Calculated properties

1. CsCuFeF6 (P21): r2SCAN+rVV10 total magnetic moment per atom 0.00 μ_B/atom
2. cubic Laves phase CaIr2: r2SCAN+rVV10 total magnetic moment per atom 0.15 μ_B/atom
3. anticotunnite Li2S: GGA-PBE total magnetic moment per atom 0.00 μ_B/atom
4. KNa2Au3H9 (I4/mmm): r²SCAN total magnetic moment per atom 0.00 μ_B/atom
5. BaAcSbO4 (I4mm): r²SCAN total magnetic moment per atom 0.00 μ_B/atom
6. RbCuHgF6 (Cccm): r²SCAN total magnetic moment per atom 0.00 μ_B/atom
7. Ca3Ir(CN)3 (P63/m): r²SCAN total magnetic moment per atom 0.00 μ_B/atom
8. CaTcRuP2 (I-4m2): r²SCAN total magnetic moment per atom 0.00 μ_B/atom
9. MnRhAuSn (F-43m), at 15 GPa: r²SCAN total magnetic moment per atom 1.06 μ_B/atom
10. CaSnI4 (Pmm2): optB86b-vdW total magnetic moment per atom 0.00 μ_B/atom
11. Li2OH3F3 (Cmc21): GGA-PBE total magnetic moment per atom 0.00 μ_B/atom
12. Pt2CrO6 (Pmn21): r2SCAN+U total magnetic moment per atom 0.22 μ_B/atom
13. HfRe (Pm-3m): r²SCAN total magnetic moment per atom 0.00 μ_B/atom
14. Ba2Pd6Cd (R-3m): r²SCAN total magnetic moment per atom 0.00 μ_B/atom
15. RuRh2Be (P4/mmm): r²SCAN total magnetic moment per atom 0.00 μ_B/atom
16. Ca2FeTaO6 (Fm-3m): r2SCAN+U total magnetic moment per atom 0.00 μ_B/atom
17. SrIn3Ge (I4mm): r²SCAN total magnetic moment per atom 0.00 μ_B/atom
18. BaPbUO6 (Cmcm): r²SCAN total magnetic moment per atom 0.00 μ_B/atom
19. Tl2VBr5 (Cmcm): r2SCAN+U+rVV10 total magnetic moment per atom 0.00 μ_B/atom
20. LiMn6Ge4Bi2 (P6/mmm): r²SCAN total magnetic moment per atom 0.00 μ_B/atom
21. Mg2Rh5GeB2 (P4/mbm): GGA-PBE total magnetic moment per atom 0.00 μ_B/atom
22. Mo2NiCuP4 (P-3m1): r²SCAN total magnetic moment per atom 0.00 μ_B/atom
23. Si4O7BrCl (C2/m): r²SCAN total magnetic moment per atom 0.00 μ_B/atom
24. Ba2Mo3Sb3 (P-6m2): r2SCAN+rVV10 total magnetic moment per atom 0.00 μ_B/atom